We ran r2SCAN on TaCuSi in Pnma and found that its energy above the convex hull is 15 meV per atom, its E_coh is 5.93 eV per atom, its N(EF) is 0.09 per eV per atom, its Sommerfeld parameter γ from the bare DOS at EF is 0.66 mJ/(mol K²), its density is 10.96 g/cc and its formation energy with SOC is -0.421 eV per atom.
We ran r2SCAN on Co2FeB in No. 62 and found that its vibrational entropy S_vib at T = 50 K is 3.2 J/(mol K), its vibrational entropy S_vib at T = 100 K is 19.2 J/(mol K), its vibrational entropy S_vib at T = 200 K is 56.8 J/(mol K), its vibrational entropy S_vib at T = 298 K is 87.6 J/(mol K), its vibrational entropy S_vib at T = 600 K is 150.4 J/(mol K) and its vibrational entropy S_vib at T = 1000 K is 200.0 J/(mol K).
When PdPtTe3Se in No. 8 is calculated with PBEsol+DMFT, the Sommerfeld coefficient is 7.014 mJ/(mol K²).
When FeSc3Ge3 in No. 12 is calculated with r2SCAN, the energy above the convex hull is 27 meV per atom, the E_coh is 4.79 eV per atom, the N(EF) is 0.44 per eV per atom, the Sommerfeld parameter γ from the bare DOS at EF is 7.28 mJ/(mol K²) and the density is 5.40 g/cc.
When Ba3Ga2Al4 in P-6m2 is calculated with r2SCAN, the energy above the convex hull is 31 meV per atom, the E_coh is 3.28 eV per atom, the N(EF) is 0.47 per eV per atom, the Sommerfeld parameter γ from the bare DOS at EF is 9.90 mJ/(mol K²) and the density is 3.99 g/cc.
When TiZrN2 in No. 187 is calculated with PBEsol, the S_298.15 is 62.36 J/(mol K).
When a-(Ta2O5)0.575(TiO2)0.425 is calculated with r2SCAN+rVV10 (remark: a learned potential made the glass), the vibrational entropy S_vib at room temperature is 2.37 k_B per atom and the vibrational zero-point energy is 72.3 meV per atom.
We ran PET-MAD, harmonic, on a structure that the potential relaxed and DFT didn't on Li3O2 in No. 12 and found that its upper-to-lower edge frequency ratio of the lowest phonon band gap (machine-learning potential, 1 if no gap) is 1.23, its ZPE (MLIP) is 81.6 meV per atom and its MLIP vibrational entropy S_vib at 298 K is 65.0 J/(mol K).
We ran r2SCAN+U on GaGeMoO6 in No. 102 and found that its vibrational entropy S_vib at T = 50 K is 3.6 J/(mol K), its vibrational entropy S_vib at T = 100 K is 23.4 J/(mol K), its vibrational entropy S_vib at T = 200 K is 81.0 J/(mol K), its vibrational entropy S_vib at T = 298 K is 137.7 J/(mol K), its vibrational entropy S_vib at T = 600 K is 267.3 J/(mol K) and its vibrational entropy S_vib at T = 1000 K is 375.3 J/(mol K).
We ran r2SCAN on Hf5N4 in No. 166 and found that its energy above the convex hull is 65 meV per atom, its E_coh is 7.34 eV per atom, its N(EF) is 0.46 per eV per atom, its Sommerfeld parameter γ from the bare DOS at EF is 9.81 mJ/(mol K²), its density is 13.61 g/cc and its formation energy with SOC is -1.677 eV per atom.
When Rh5Zr in No. 65 is calculated with r2SCAN, the energy above the convex hull is 37 meV per atom, the E_coh is 5.94 eV per atom, the N(EF) is 1.19 per eV per atom, the Sommerfeld parameter γ from the bare DOS at EF is 16.80 mJ/(mol K²) and the density is 11.36 g/cc.
When CoNb2Si3 in No. 65 is calculated with PBEsol+DMFT, the Sommerfeld coefficient is 10.776 mJ/(mol K²).